Simulation summary

wurtzite zinc(II) oxide, N<sub>O</sub>-Li<sub>i</sub> by HSE06 hybrid DFT (remark: shallow levels aren't counted) -> most negative stable charge state 0 e
NiCuYGe<sub>2</sub> in No. 119 by HSE06 hybrid DFT (remark: doubtful: it includes the strain energy of another functional's geometry) -> E<sub>form</sub> -0.7 eV atom⁻¹
CuC<sub>3</sub>N<sub>7</sub>H<sub>4</sub> in No. 2 by r2SCAN+rVV10 -> net magnetization 0.0 Bohr magnetons per atom
IrNd<sub>2</sub>K<sub>2</sub>O<sub>7</sub> in No. 167, T = 300 K by r2SCAN meta-GGA -> phonon frequency below which 50% of the heat is carried 46 cm^-1, phonon frequency below which 90% of the heat is carried 123 cm^-1
Li4HoEr3S8 in R-3m by HSE06 hybrid DFT (remark: 4f levels left out) -> theoretical band gap E<sub>g</sub> 2.9 eV
cinnabar-type cadmium(II) telluride by Boltzmann transport with scattering in proportion to the density of states (r2SCAN's bands fitted to HSE06's, with spin-orbit coupling) -> p-type Seebeck coefficient S (p = 10²¹ cm⁻³, T = 600 K, τ⁻¹ ∝ DOS) 4 uV/K
Be<sub>2</sub>GeO<sub>4</sub> in No. 82, temperature: 300 by r2SCAN meta-GGA -> lattice thermal conductivity along the c axis at room temperature (BTE, r2SCAN) 51.86 W/m-K
(110) Ni<sub>2</sub>MgLa<sub>2</sub> surface in No. 127, terminated by half a layer of Mg, with La beneath by r2SCAN meta-GGA -> directionally averaged tensile surface stress 0.7 N/m
C<sub>8</sub>H<sub>14</sub>ClNO in No. 4 by r2SCAN+rVV10 -> bulk modulus B 14 GPa
Nd3AgSiSe7 in #173 by r2SCAN+rVV10 -> conduction-band effective mass 0.85 m_0
Ba3As2O8 in R-3m by DFT (PBEsol) -> frequency of the lowest Γ-point optical mode (negative values denote imaginary frequencies) 38.86 cm^-1, average high-frequency dielectric constant 3.603, long-wavelength refractive index n<sub>∞</sub> averaged over polarisation directions 1.898, birefringence (n<sub>e</sub> − n<sub>o</sub>) 0.022
VCr<sub>4</sub>CuSe<sub>8</sub> in No. 216 by r2SCAN meta-GGA -> electron occupation of the 3d subshell per copper atom 9.7, barycentre of the filled part of the Cu 3d band referenced to the valence band edge E<sub>v</sub> -1.90 eV, electron occupation of the 3d subshell per chromium atom 4.7, barycentre of the filled part of the Cr 3d band referenced to the valence band edge E<sub>v</sub> -2.36 eV, electron occupation of the 3d subshell per vanadium atom 3.6, barycentre of the filled part of the V 3d band referenced to the valence band edge E<sub>v</sub> -1.95 eV
VHfI<sub>6</sub> in No. 162 by rVV10 (remark: not the ground state) -> E<sub>form</sub> -1.1 eV atom⁻¹
InVO<sub>3</sub> in No. 194 by MACE-MPA-0 (machine-learned potential) (remark: without LO-TO splitting) -> highest-frequency Γ mode without LO–TO splitting 663 cm^-1
ZnAu<sub>2</sub>Sr<sub>2</sub>Si<sub>5</sub> in No. 38, -1% [100] uniaxial strain by DFT (PBEsol) -> V/N 19 Å3/atom
UAl2 in Fd-3m, (100) surface, ending in half a plane of Al over U by r2SCAN meta-GGA -> work function Φ 3.6 eV